First-principles data

ZnCoAl₄O₈ (space group F4̄3m) / r²SCAN+U / CBM effective mass 2.20 m_0
NbMo2Si6 (space group C222), -1% biaxial strain in the (001) plane / r²SCAN+rVV10 / cell volume per atom 13.4 Å3/atom